Calculated properties

| Compound | Space group | Method | Computed fundamental gap including spin–orbit effects [eV] |
|---|---|---|---|
| InPd6Ta | P4/mmm | r²SCAN | 0.00 |
| Zn2AgTe3 | Cc | HSE06 | 0.00 |